Computed values

Within harmonic phonons in HSE06 (as a correction to r²SCAN's), calcium ferrite-type CaAl2O4 is found to have a first phononic band gap edge ratio ω_top/ω_bottom from HSE06 (1 when there is no gap) of 1, a harmonic ZPVE at the HSE06 level of 81.9 meV per atom, a vibrational entropy at 298 K (HSE06) of 87.5 J/(mol K) and a C_V (298 K, harmonic, HSE06) of 120.4 J/(mol K). Experimentally, CaAl2O4 (P21/c) has a standard entropy of 114 J/(mol K) (298 K) and a heat capacity of 120.8 J/(mol K) (298.15 K).
Within harmonic phonons in HSE06 (as a correction to r²SCAN's, with PBEsol+U's Born charges), GaCrO3 in C2/m (element: Ga) is found to have a first phononic band gap edge ratio ω_top/ω_bottom from HSE06 (1 when there is no gap) of 1, a harmonic ZPVE at the HSE06 level of 77.8 meV per atom, a vibrational entropy at 298 K (HSE06) of 76.0 J/(mol K), a C_V (298 K, harmonic, HSE06) of 88.0 J/(mol K), an average vibrational frequency of Ga (HSE06) of 258 cm⁻¹ and a Ga mean force constant ⟨F⟩ from HSE06 of 373.7 N/m.
Within harmonic phonons in HSE06 (as a correction to r²SCAN's, with PBEsol+U's Born charges), AcFeO3 in Imma (element: O) is found to have a first phononic band gap edge ratio ω_top/ω_bottom from HSE06 (1 when there is no gap) of 1.1, a harmonic ZPVE at the HSE06 level of 54.8 meV per atom, a vibrational entropy at 298 K (HSE06) of 119.0 J/(mol K), a C_V (298 K, harmonic, HSE06) of 102.5 J/(mol K), an average vibrational frequency of oxygen atoms with the HSE06 hybrid functional of 373 cm⁻¹ and an O mean force constant ⟨F⟩ from HSE06 of 154 N/m.
wurtsalt ZnZrN2 was studied in harmonic phonons in HSE06 (as a correction to r²SCAN's), where its first phononic band gap edge ratio ω_top/ω_bottom from HSE06 (1 when there is no gap) equals 1.12, its harmonic ZPVE at the HSE06 level equals 64.2 meV per atom, its vibrational entropy at 298 K (HSE06) equals 81.2 J/(mol K) and its C_V (298 K, harmonic, HSE06) equals 77.2 J/(mol K).